crystal, space group, functional, remark, result
HgTe, F-43m, PW91, -, cell volume (Z = 4) 293.2 Å³
SrCd2As2, P-3m1, PET-OMat-S (machine-learned potential), -, unit cell volume (Z = 1) 132.4 Å³; volume per atom 26.48 Å³
Ba2Ge2Te, I-42d, r2SCAN+rVV10, -, volume of the conventional unit cell 1591 Å³; number of formula units Z 8
BiInSe3, R3m, HSE06, -, "volume of the conventional unit cell (hexagonal axes, Z = 3) 440.1 Å³"
LuScBiTe, P1, PET-OMAD-S (machine-learned potential), -, unit-cell volume 320.7 Å³; number of atoms in the cell 12; volume per atom 26.72 Å³
CrHfCN, R3m, PBEsol, not the ground state, unit cell volume (hexagonal axes) 122.6 Å³; number of formula units Z 3
CsFe3O4, P-42c, r2SCAN+U, -, unit cell volume 335.8 Å³; number of formula units Z 2; volume per atom 20.99 Å³
CsCdAlTe3, C2221, r2SCAN+rVV10, -, conventional cell volume (Z = 4) 906.2 Å³; volume per atom 37.76 Å³
TiGe2N4, R-3, r²SCAN, -, "unit-cell volume (hexagonal axes, Z = 18) 1628 Å³"
TaW2S4, C2/m, HSE06, -, volume of the conventional unit cell (14 atoms) 228.0 Å³
Re3B, Cmcm, MS2, -, cell volume 194.4 Å³; number of atoms in the cell 16
Ti3SeO5, P31m, LDA, -, volume of the unit cell (Z = 1) 127.2 Å³
NaLaMgTeO6, R3, r²SCAN, -, "unit cell volume (hexagonal axes, 30 atoms) 360.3 Å³; volume per atom 12.01 Å³"
Ni3AuN, Pm-3m, OFR2, -, unit-cell volume 54.40 Å³; number of formula units Z 1; volume per atom 10.88 Å³
HfPtGe, Pnma, r²SCAN, -, unit-cell volume 201.5 Å³; number of atoms in the cell 12; volume per atom 16.79 Å³
ScTiNb2Si2, Ima2, r²SCAN, -, unit-cell volume (48 atoms) 836.7 Å³; volume per atom 17.43 Å³
AuAg9InGe, Pm, PBEsol, -, unit cell volume (Z = 1) 204.9 Å³; volume per atom 17.08 Å³
Mo5O14Cl2, Cm, r2SCAN+rVV10, -, unit cell volume 1223 Å³; number of formula units Z 4; volume per atom 14.56 Å³
Ni4SnSiO8, F-43m, PBEsol, -, unit-cell volume 566.1 Å³; number of formula units Z 4
MnHfSb2, P-3m1, HSE06, -, unit cell volume 96.27 Å³; number of atoms in the cell 4
Cs3BrCl2, P-3m1, LDA, -, cell volume (Z = 1) 195.3 Å³; volume per atom 32.56 Å³
La5GaSe4, I4/m, r²SCAN, -, unit cell volume (Z = 2) 584.4 Å³
Ag2CuSeBr2, Imm2, r²SCAN, -, volume of the unit cell 306.5 Å³; number of atoms in the cell 12
Cd31CmSbTe23S8, Cm, r2SCAN+rVV10, -, unit cell volume 4105 Å³; number of atoms in the cell 128
YAgSn2S4, P2/m, LDA, -, volume of the conventional unit cell (8 atoms) 173.0 Å³
Pb3HfO8, P-421m, r²SCAN, -, unit-cell volume 328.3 Å³; number of atoms in the cell 24; volume per atom 13.68 Å³
NiCuTe, F-43m, PBEsol, -, volume of the conventional unit cell (Z = 4) 193.5 Å³
Y3AlN4, Pm-3m, PBEsol, -, cell volume (8 atoms) 105.9 Å³
ZnSiN2, I-42d, r²SCAN, -, conventional cell volume 163.9 Å³; number of atoms in the cell 16; volume per atom 10.25 Å³
GaRuO4, Cmmm, r²SCAN, -, volume of the unit cell 125.0 Å³; number of formula units Z 2
LaUCl6, P-6, r2SCAN+U, -, cell volume V (8 atoms) 214.0 Å³
Li2IrZn, F-43m, r²SCAN, -, volume of the conventional unit cell 209.3 Å³; number of formula units Z 4